First-principles data

amorphous 71.8SnO2·10.6Ga2O3·7.1In2O3·10.6ZnO was studied in r²SCAN+rVV10 (remark: a learned potential made the glass), where its dens. equals 6.41 g/cm^3.
Within r²SCAN+rVV10, amorphous Ta64Si36 oxide (remark: a learned potential made the glass) is found to have a dens. of 5.52 g/cm^3.
Ag2ZrTi2S6 [P-31m, #162] was studied in r2SCAN meta-GGA, where its mass per unit volume equals 4.59 g/cm^3.
Within r²SCAN+rVV10, a-As39Te61 (remark: a learned potential made the glass) is found to have a mass density ρm of 5.435 g/cm^3 and a per-atom formation energy of 0.118 eV atom⁻¹.
a-Ge17Sb8Se75 was studied in r²SCAN+rVV10 (remark: a learned potential made the glass), where its mass density ρm equals 4.417 g/cm^3, its Young's modulus equals 14.900 GPa, its average coordination number equals 2.427, its mean nearest-neighbour bond distance equals 2.425 Å and its per-atom formation energy equals -0.122 eV atom⁻¹.
amorphous 53.8Ga2O3·46.2SiO2 was studied in r²SCAN+rVV10 (remark: a learned potential made the glass), where its dens. equals 4.10 g/cm^3.
LiCuAsO4 [P42/m, #84] was studied in r²SCAN+U, where its mass per unit volume equals 3.99 g/cm^3.
Within r2SCAN meta-GGA, CaY2Ga6 [P6/mmm, #191] is found to have a mass per unit volume of 5.49 g/cm^3, an E_hull (compound itself excluded from the hull) of 16 meV atom⁻¹, a cohesive energy Ec of 3.74 eV atom⁻¹ and a DOS(EF) of 0.37 per eV per atom.